Calculated properties

crystal	space group	theory	V-site μ_spin magnitude (incl. SOC) [μB]
AuPt₂V	P4/mmm	r2SCAN	1.13